Simulation summary

- Rb3Au3Sb2 [#166], mobile holes (h⁺): HSE06 + SOC maximum power factor divided by relaxation time at 300 K 24 ×10¹⁰ W/(m K² s), maximum power factor divided by relaxation time at 600 K 39 ×10¹⁰ W/(m K² s), maximum power factor divided by relaxation time at 900 K 50 ×10¹⁰ W/(m K² s)
- cubic rubidium cadmium fluoride [#221], electrons in the conduction band: HSE06 + SOC maximum power factor divided by relaxation time at 300 K 2.8 ×10¹⁰ W/(m K² s), maximum power factor divided by relaxation time at 600 K 7.8 ×10¹⁰ W/(m K² s), maximum power factor divided by relaxation time at 900 K 14 ×10¹⁰ W/(m K² s)
- rock-salt NaF [Fm-3m], holes: HSE06 + SOC (remark: The holes are so heavy that they may hop rather than move in bands, which the calculation assumes) maximum power factor divided by relaxation time at 300 K 17 ×10¹⁰ W/(m K² s), maximum power factor divided by relaxation time at 600 K 36 ×10¹⁰ W/(m K² s), maximum power factor divided by relaxation time at 900 K 45 ×10¹⁰ W/(m K² s)
- BaCu4S3 [#63], electrons in the conduction band: HSE06 + SOC maximum power factor divided by relaxation time at 300 K 2.6 ×10¹⁰ W/(m K² s), maximum power factor divided by relaxation time at 600 K 7.0 ×10¹⁰ W/(m K² s), maximum power factor divided by relaxation time at 900 K 12 ×10¹⁰ W/(m K² s)
- Ba4Se3S [#166], electrons in the conduction band: HSE06 + SOC maximum power factor divided by relaxation time at 300 K 10 ×10¹⁰ W/(m K² s), maximum power factor divided by relaxation time at 600 K 28 ×10¹⁰ W/(m K² s), maximum power factor divided by relaxation time at 900 K 46 ×10¹⁰ W/(m K² s)
- Ag2BiScS4 [#10], mobile holes (h⁺): r2SCAN + SOC (remark: The undoped crystal's own electrons and holes change the coefficient by 10 μV/K or more up to 10¹⁸ per cm³ at 900 K, and the second set's often at heavier doping and lower temperature too. Those values hang on the gap, and on giving electrons and holes the same relaxation time. r2SCAN usually makes a gap too narrow. HSE06 gives these bands a gap of 1.15 eV) maximum power factor divided by relaxation time at 300 K 25 ×10¹⁰ W/(m K² s), maximum power factor divided by relaxation time at 600 K 60 ×10¹⁰ W/(m K² s), maximum power factor divided by relaxation time at 900 K 88 ×10¹⁰ W/(m K² s)
- T-yttrium tantalate, mobile holes (h⁺): r2SCAN + SOC maximum power factor divided by relaxation time at 300 K 23 ×10¹⁰ W/(m K² s), maximum power factor divided by relaxation time at 600 K 36 ×10¹⁰ W/(m K² s), maximum power factor divided by relaxation time at 900 K 37 ×10¹⁰ W/(m K² s)
- K2PdF6 [P-3m1], electrons: r2SCAN + SOC maximum power factor divided by relaxation time at 300 K 23 ×10¹⁰ W/(m K² s), maximum power factor divided by relaxation time at 600 K 24 ×10¹⁰ W/(m K² s), maximum power factor divided by relaxation time at 900 K 21 ×10¹⁰ W/(m K² s)